First-principles data

MoFe2Ni9 [P4/mmm] by r²SCAN -> imaginary part of the dielectric constant due to interband transitions at 0.5 eV 78, imaginary part of the dielectric constant due to interband transitions at 0.75 eV 74, imaginary part of the dielectric constant due to interband transitions at 1 eV 66, imaginary part of the dielectric constant due to interband transitions at 1.25 eV 61, imaginary part of the dielectric constant due to interband transitions at 1.5 eV 54, imaginary part of the dielectric constant due to interband transitions at 2 eV 38
ZrWV4 [No. 216] by PBEsol -> Hill-averaged Poisson ratio 0.429, polycrystalline longitudinal sound velocity 5.155 km s⁻¹, transverse acoustic velocity vT in polycrystalline form 1.815 km s⁻¹, elastic Debye temperature θD 250.1 K